{"formula": "Ca2ScTaO6", "sg": "P4/mmm", "xc": "MS2", "computed lowest direct bandgap [eV]": 2.156}
{"formula": "ordered Sn₀.₅Ge₀.₅Se", "sg": "Pmn2₁", "case": "(031)-oriented surface", "xc": "r2SCAN+rVV10", "surface energy per unit area [J m⁻²]": 0.37}
{"formula": "BaInBi", "sg": "P3m1", "xc": "r2SCAN+rVV10", "shear modulus of elasticity [GPa]": 16, "Young's modulus E [GPa]": 41}
{"formula": "Sr₂O(CN₂)", "sg": "R3̄m", "case": "electron transport", "xc": "HSE06+SOC", "peak relaxation-time-normalized power factor at 300 K [×10¹⁰ W/(m K² s)]": 17, "peak relaxation-time-normalized power factor at 600 K [×10¹⁰ W/(m K² s)]": 46, "peak relaxation-time-normalized power factor at 900 K [×10¹⁰ W/(m K² s)]": 78}
{"formula": "PdTcBr₆", "sg": "C2/m", "xc": "r2SCAN+rVV10", "volume [Å³/atom]": 29.1}
{"formula": "Zn₂TaN₃", "sg": "Cmc2₁", "xc": "DFT-r2SCAN", "frequency of the highest phonon mode [cm^-1]": 851, "highest long-wavelength LO phonon frequency ωLO [cm^-1]": 847, "centroid of the phonon DOS [cm^-1]": 360, "TD derived from the average phonon frequency [K]": 691, "largest phonon DOS gap [cm^-1]": 127, "zero-point energy [meV/atom]": 67.0}
{"formula": "CaNiRuB₂", "sg": "I4̄m2", "xc": "DFT-r2SCAN", "B0 [GPa]": 98}
{"formula": "BaSr3F8", "sg": "Pm-3m", "case": "Ba on Sr's site, in the growth that favours it most", "xc": "r2SCAN with HSE06 band edges", "defect formation energy E^f for a mid-gap Fermi level [eV]": 0.25}
{"formula": "RaAc2MnS5", "sg": "I4/mcm", "xc": "r2SCAN+rVV10", "electric field gradient (EFG) Vzz at actinium nuclei [×10²¹ V/m²]": -10.6, "asymmetry parameter η of the Ac EFG tensor": 0.01}
{"formula": "Ce₅AgSn₃", "sg": "P6₃/mcm", "case": "(101̄1)-oriented surface, Sn termination above Ce", "xc": "DFT-r2SCAN", "WF [eV]": 3.16}
{"formula": "ZnGeAsP", "sg": "Cc", "case": "Mn on Zn's site, in the growth that favours it most", "xc": "r2SCAN with HSE06 band edges", "remark": "further charges may be stable", "formation energy E_f of the defect with charge -1 for a Fermi level at the top of the valence band [eV]": 1.90, "formation energy E_f of the defect with charge -2 for a Fermi level at the top of the valence band [eV]": 3.87}
{"formula": "Li₃TaO₄", "sg": "I4/mmm", "xc": "DFT-r2SCAN", "average electron effective mass [m0]": 0.52}
{"formula": "P4/nmm LiOH(001)/I4/mmm Sr₄P₂O(001) stack", "xc": "r2SCAN+rVV10", "W_sep [J m⁻²]": 0.898, "shortest interatomic distance across the interface [Å]": 2.27, "interface dipole [eV]": -1.54}
{"formula": "Ca₂ZnSnO₅", "sg": "Cmc2₁", "xc": "DFT-r2SCAN", "position of the strongest infrared absorption band [cm^-1]": 350, "absolute infrared intensity of the most intense band [km/mol]": 633, "sum of IR intensities [km/mol]": 5763, "maximum polar-mode LO frequency ωLO [cm^-1]": 694}
{"formula": "YAg₅Cl₈", "sg": "I4̄", "xc": "DFT-HSE06", "computed Eg [eV]": 3.31}
{"formula": "Ca₂AgRuO₆", "sg": "R3", "xc": "DFT-r2SCAN", "me* (DOS) [m0]": 3.5, "effective conduction band density of states (300 K) [cm⁻³]": 1.6e+20, "ΔE to next CB (same spin) [eV]": 0.16, "E_CBM(opposite spin) − E_CBM [eV]": 0.79, "hole effective mass [m0]": 3.5, "m*_DOS,h [m0]": 6.9}
{"formula": "Ba3S4I2", "sg": "C2/c", "xc": "r2SCAN+rVV10", "remark": "without LO-TO splitting", "highest optical phonon frequency at Γ [cm^-1]": 491}
{"formula": "GeP₂Se₆", "sg": "R3", "xc": "TASK", "computed Eg [eV]": 1.03}
{"formula": "CuPt-ordered GaAs₀.₅P₀.₅", "case": "As-on-Ga antisite defect, site at 0 0 0, multiplicity 3, Wyckoff letter a", "xc": "r2SCAN with HSE06 band edges", "0–0 transition energy for hole capture starting from charge state 0 [eV]": 0.98, "E_rel (h⁺ capture at q = 0) [eV]": 0.17, "avg. phonon energy (h⁺ capture at q = 0) [meV]": 26, "lower bound on the Huang–Rhys factor S for hole capture in charge state 0": 6.5, "classical barrier height Eb for nonradiative h⁺ capture at q = 0 [eV]": 0.97, "PL peak position for radiative hole capture by the 0 charge state [eV]": 0.81}
{"formula": "SrZr₂N₃", "sg": "Immm", "xc": "DFT-r2SCAN", "nearest-neighbour Zr–N distance [Å]": 2.08, "nearest-neighbour Sr–N distance [Å]": 2.88}
{"formula": "FeCo₂Pt", "sg": "I4̄m2", "xc": "DFT-r2SCAN", "electronic density of states at the Fermi level N(EF) [per eV per atom]": 0.70}
{"formula": "Sc₄Ir₃In", "sg": "P4/mmm", "xc": "DFT-r2SCAN", "formation energy per atom [eV/atom]": -0.91}
{"formula": "Y₂CBr₂", "sg": "R3̄m", "case": "for T = 300 K", "xc": "r2SCAN+rVV10", "phonon frequency at 50% of cumulative κ_lat (grain size 100 nm) [cm^-1]": 77, "phonon frequency at 90% of cumulative κ_lat (grain size 100 nm) [cm^-1]": 177}
{"formula": "Zn(0001)/monolayer InSe contact", "xc": "r2SCAN+rVV10 with HSE06 band edges", "remark": "this method failed a lab check: a barrier's change between two contacts, against spectra", "ΦBn [eV]": 0.198, "ΦBp [eV]": 2.214}
{"formula": "Mo12FeSi3", "sg": "Pmmm", "xc": "DFT-r2SCAN", "formation energy per atom [eV/atom]": -0.23}
{"formula": "Nb4ZnSi", "sg": "P4/mcc", "xc": "DFT-r2SCAN", "volume [Å³/atom]": 16.5}
{"formula": "amorphous (SiO₂)₀.₇₆₅(Na₂O)₀.₁₂₃(Li₂O)₀.₁₁₁", "xc": "r2SCAN+rVV10", "remark": "a learned potential made the glass", "Cahill-Watson-Pohl minimum thermal conductivity at T = 300 K [W/m-K]": 1.0, "Cahill-Pohl lower limit to the thermal conductivity at high T [W/m-K]": 1.1, "longitudinal wave velocity [km/s]": 5.33, "transverse elastic wave velocity [km/s]": 3.16}
{"formula": "Ca₅MgS₆", "sg": "C2/m", "case": "neutral O interstitial, 36-atom supercell, elemental reference states", "xc": "r2SCAN+D3(BJ)", "remark": "doubtful: it includes the strain energy of another functional's geometry", "defect formation energy [eV]": -0.91}
{"formula": "Zn₄OS₃", "sg": "P4̄3m", "case": "hole transport", "xc": "HSE06+SOC", "Seebeck coefficient at 600 K and a carrier concentration of 1e+18 cm⁻³ [μV K⁻¹]": 720, "Seebeck coefficient at 600 K and a carrier concentration of 1e+19 cm⁻³ [μV K⁻¹]": 522, "Seebeck coefficient at 600 K and a carrier concentration of 1e+20 cm⁻³ [μV K⁻¹]": 328, "Seebeck coefficient at 600 K and a carrier concentration of 1e+21 cm⁻³ [μV K⁻¹]": 157}
{"formula": "MnHfO₃", "sg": "R3̄", "xc": "DFT-HSE06", "lowest optical-branch frequency at the BZ center (negative for an imaginary mode) [cm^-1]": 117.7}
{"formula": "Nb₂MnSi₂", "sg": "C2/m", "xc": "DFT-r2SCAN", "maximum integrated spin magnetization within an atomic sphere [μB]": 2.31}
{"formula": "GdPtP", "sg": "P6̄m2", "case": "neutral missing Gd atom, Gd-rich limit", "xc": "DFT-r2SCAN", "defect formation energy [eV]": 4.61}